DFT results

Compound	Method	Remark	Thermal conductivity (Allen-Feldman, 300 K) [W/mK]	Thermal diffusivity at room temperature [mm²/s]
Si–B–C–N glass (24 at.% Si, 20 at.% B, 38 at.% C and 18 at.% N, ρ = 3.048 g/cm³)	r2SCAN+rVV10	a learned potential made the glass; this method failed its lab check; its conductivities tend to be low	1.58	0.689
Hf<sub>0.92</sub>Nb<sub>0.08</sub>O<sub>2.04</sub> glass	r2SCAN+rVV10	a learned potential made the glass; this method failed its lab check; its conductivities tend to be low	0.873	0.342
In<sub>0.4</sub>Zn<sub>0.4</sub>Ga<sub>0.1</sub>Sn<sub>0.1</sub>O<sub>1.35</sub> glass	r2SCAN+rVV10	a learned potential made the glass; this method failed its lab check; its conductivities tend to be low	0.793	0.304
Sn–As–Sb–Te glass (10 at.% Sn, 50 at.% As, 10 at.% Sb and 30 at.% Te)	r2SCAN+rVV10	a learned potential made the glass; this method failed its lab check; its conductivities tend to be low	0.155	0.116
B-H glass (44 at.% H, balance B, ρ = 1.771 g/cm³)	r2SCAN+rVV10	a learned potential made the glass; the glass is under strong stress; this method failed its lab check; its conductivities tend to be low	0.746	0.313
B<sub>0.7</sub>Si<sub>0.3</sub>O<sub>1.65</sub> glass	r2SCAN+rVV10	a learned potential made the glass; this method failed its lab check; its conductivities tend to be low	0.644	0.399
Si<sub>0.61</sub>P<sub>0.25</sub>Al<sub>0.14</sub>O<sub>2.055</sub> glass	r2SCAN+rVV10	a learned potential made the glass; the cells have voids; this method failed its lab check; its conductivities tend to be low	0.847	0.503
Ge<sub>0.17</sub>Sb<sub>0.11</sub>Te<sub>0.72</sub> glass	r2SCAN+rVV10	a learned potential made the glass; this method failed its lab check; its conductivities tend to be low	0.132	0.115